Compound; Symmetry; lab value; Functional; Result
HP2-SiS2; P21/c; SiS2 (Ibam): cohesive energy = 4.21 eV per atom (heats of formation), density = 2020 kg/m³ (298 K); r2SCAN; "energy above hull 18 meV/atom; cohesive energy 4.27 eV/atom; density 2.24 g/cm³"
rubidium germanium chloride; P21/m; -; r2SCAN+rVV10; "energy above hull 0.0 meV/atom; cohesive energy 3.33 eV/atom; density 2.97 g/cm³"
Mg3CaSi4O12; C2; -; r2SCAN; "energy above hull 16 meV/atom; cohesive energy 6.11 eV/atom; density 3.20 g/cm³"
Fr2TeS2; Cmc21; -; r2SCAN+rVV10; "energy above hull 0.0 meV/atom; density 5.68 g/cm³; formation energy with spin-orbit coupling -0.985 eV/atom"
UIn2SrCl8; Pmmm; -; r2SCAN+rVV10; "energy above hull 79 meV/atom; cohesive energy 3.92 eV/atom; density 4.06 g/cm³; formation energy with spin-orbit coupling -1.934 eV/atom"
Cs3RbAu2P2; Pm; -; r2SCAN+rVV10; "energy above hull 5 meV/atom; cohesive energy 2.81 eV/atom; density 5.92 g/cm³; formation energy with spin-orbit coupling -0.576 eV/atom"
PtHBr; Ama2; -; r2SCAN+rVV10; "energy above hull 25 meV/atom; cohesive energy 3.46 eV/atom; density 8.58 g/cm³; formation energy with spin-orbit coupling -0.124 eV/atom"
MnRaF4; Cmc21; -; r2SCAN+U; "energy above hull 0.0 meV/atom; density 5.96 g/cm³; formation energy with spin-orbit coupling -3.536 eV/atom"